Calculated properties

LiTb4Ga6Al6 (Im-3m) / r²SCAN / mean linear thermal expansion coefficient at 300 K within the full quasi-harmonic approximation (r2SCAN): 16.4 ppm/K / degree of cancellation of the positive thermal expansivity contribution by negative-γ phonon modes at T = 300 K (r2SCAN meta-GGA): 0.00 % / classical-limit thermal pressure coefficient (r2SCAN): 3.45 MPa/K
ZrNiSi2 (Cmcm) / r²SCAN / mean linear thermal expansion coefficient at 300 K within the full quasi-harmonic approximation (r2SCAN): 8.7 ppm/K / degree of cancellation of the positive thermal expansivity contribution by negative-γ phonon modes at T = 300 K (r2SCAN meta-GGA): 0.00 %